Computed values

crystal; space group; case; method; strain energy Es [meV/atom]; mean biaxial stress (tension positive) [GPa]
Mg5ZnO6; P-3m1, no. 164; +1.5% biaxial strain in the (0001) plane; r2SCAN; 4.900; 5.787